Computed values

zircon-type scandium orthovanadate (I41/amd), C substituting for O (C_O), 1 out of 24 / r²SCAN / net μ_spin per cell: 2.001 μB / largest on-site spin moment: 0.690 μB